Simulation summary

With r2SCAN meta-GGA, we obtain for orthorhombic AgCd2Mg (Pmmn) an Ag-4d N(EF) per eV per Ag atom of 0.028 and a Cd-4d N(EF) per eV per Cd atom of 0.004.